Simulation summary

Compound & Symmetry & Functional & λ_dip (reflectance) [nm] & R at the reflectance dip [%] \\
\hline
Ca2 Ga1 Rh1 & R3m, #160 & r2SCAN+rVV10 & 540 & 47 \\